formula & symmetry & case & functional & remark & result \\
\hline
MgSc2Si2 & P4/mbm, tetragonal & Y atom occupying a Sc lattice site, 1-in-12 replacement & mBEEF & doubtful: it includes the strain energy of another functional's geometry & ΔE_sub -0.07 eV \\
wurtzite-stannite Ag2ZnSiS4 & - & P atom occupying a Si lattice site, in the growth limit that most favours this defect & r²SCAN with HSE06 band edges & - & formation energy in the +1 charge state with the Fermi level at the valence band maximum -0.23 eV; formation energy in the 0 charge state with the Fermi level at the valence band maximum 1.63 eV; formation energy in the -1 charge state with the Fermi level at the valence band maximum 3.24 eV \\
Ti5MnGa2 & I4/mmm, tetragonal & - & r2SCAN & - & DOS at EF 0.49 per eV per atom \\
CuZn2InSe4 & I-42m, tetragonal & F atom occupying a Se lattice site & r²SCAN with HSE06 band edges & - & zero-phonon line for hole capture in charge state -1 1.01 eV \\
Sc6Ru5Sn & Immm, orthorhombic & - & r2SCAN & - & unscreened Drude plasma energy 3.84 eV; lowest unscreened intraband plasma energy over electric-field directions 2.85 eV; energy of the lowest plasmon mode 13.02 eV; percentage of solar radiation absorbed by an opaque slab 43 %; T_vis of a 10 nm film 32 %; hyperbolic bandwidth 0.00 eV \\
AgCrTaS4 & Imma, orthorhombic & - & r2SCAN & - & zz component of the Ta electric-field-gradient tensor in its principal axis system 10.7 ×10²¹ V/m²; η of the EFG at Ta 0.19; absolute value of the nuclear quadrupole coupling constant of tantalum 816 MHz; highest nuclear quadrupole resonance frequency of tantalum 174 MHz \\
SrCuCrSe3 & P21/m, monoclinic & - & r2SCAN & - & average Bader charge of Sr 1.50 e; average Bader charge of Cu 0.29 e; average Bader charge of Cr 1.28 e; average Bader charge of Se -1.03 e \\
Ti3O & P312, trigonal & - & r2SCAN & - & elastic shear modulus 75 GPa; E 196 GPa \\
perovskite-type NdRh3B & - & - & r2SCAN & - & ΔEf -0.75 eV/atom \\
Sr3Pd7B2 & R-3m, rhombohedral & - & r2SCAN & - & Sr 4d partial density of states at the Fermi level per eV per Sr atom 0.21; Pd 4d partial density of states at the Fermi level per eV per Pd atom 0.11; B 2p partial density of states at the Fermi level per eV per B atom 0.32 \\
Ti5Se4(100) on magnesium silicon nitride (010) & - & - & r²SCAN+rVV10 & - & shortest interatomic distance across the interface 1.94 Å; interface dipole potential -0.14 eV \\
KBiSn2O6 & P4mm, tetragonal & - & PBEsol & - & lowest ω_opt(Γ) (< 0 if imaginary) -78.04 cm-1 \\
ScMgPdPt & F-43m, cubic & - & r2SCAN & - & unscreened Drude plasma energy 6.28 eV; energy of the lowest plasmon mode 11.11 eV; LSPR quality factor −ε′/ε″ (λ = 633 nm) 1.1; percentage of solar radiation absorbed by an opaque slab 30 %; T_vis of a 10 nm film 48 %; average interband dielectric loss factor ε″ over the 800–2500 nm band 33 \\
Al2SnTe & I-42d & temperature: 300, mass of: Al, mass: 69.7 & Boltzmann equation in r²SCAN+rVV10, with Al's mass set to 69.7 & - & orientation-averaged phonon thermal conductivity at 300 K from the Boltzmann transport equation using r²SCAN and a modified mass for one element 12.44 W/m·K; maximum directional κL at 300 K from the r2SCAN phonon Boltzmann transport equation with one element's mass modified 12.97 W/m·K; lowest directional κL at 300 K (r2SCAN, phonon BTE, mass of one element altered) 11.37 W/m·K; ratio of κph along the most conductive direction to that along the least conductive at 300 K with one element assigned a different mass (Boltzmann transport, r²SCAN meta-GGA) 1.14; direction-averaged κL at 300 K without isotope scattering (r2SCAN phonon BTE, modified atomic mass for one element) 12.65 W/m·K; mean relative phonon linewidth at 300 K (BTE, r2SCAN, one element's mass changed) 0.82 % \\
ZrSnS4 & - & neutral Sn-on-Zr antisite in a sheet, 36-atom cell & r²SCAN+D3(BJ)-ATM & - & calculated largest Eg near the Fermi energy 1.483 eV; calculated highest occupied to lowest unoccupied eigenvalue gap 1.483 eV \\
platinum digermanide (010)/Ba3P4(010) Schottky contact & - & - & r²SCAN+rVV10 with HSE06 band edges & this method failed a lab check: a barrier's change between two metals on one substrate & n-SBH 0.43 eV; p-SBH 0.64 eV \\